Task: estimate the r²SCAN result for Ti3PdN (Pm-3m).
Answer: total spin moment 0.00 μB/formula unit

Task: estimate the r²SCAN result for Al15GaCu4La5 (I4mm).
Answer: total spin moment 0.00 μB/formula unit

Task: estimate the TM result for Pd3Cr (I4/mmm) (remark: other calculations of this phase find no net moment).
Answer: total spin moment 3.08 μB/formula unit

Q: What does r²SCAN give for Cu11O5 (P-1)?
A: The total spin moment is 0.13 μB/formula unit.

Task: estimate the r²SCAN result for Sn3Ba7O2 (Cmmm).
Answer: total spin moment 0.00 μB/formula unit

Q: What does r²SCAN give for Ga2Zn3Ba3 (Cmcm)?
A: The total spin moment is 0.00 μB/formula unit.

Task: estimate the r²SCAN result for ScNiGa2 (Cmcm).
Answer: total spin moment 0.00 μB/formula unit

Q: What does HISS give for V2Co3Al (P4/mmm) (remark: another spin order may be lower)?
A: The total spin moment is 5.07 μB/formula unit.

Q: What does PBE give for HfFeO3 (R-3)?
A: The total spin moment is 4.0 μB/formula unit.

Task: estimate the AM05 result for Sn2CuAu2Co (Immm) (remark: not the ground state).
Answer: total spin moment 0.85 μB/formula unit

Task: estimate the r²SCAN result for Ge5S6 (F-43m).
Answer: total spin moment 0.00 μB/formula unit

Q: What does r²SCAN give for Tm2Ba3O6 (R3) (remark: 4f moments left out)?
A: The total spin moment is 0.00 μB/formula unit.